Computed values

[r²SCAN] In5PbBi4 (I-4): net magnetic moment = 0.00 μB per atom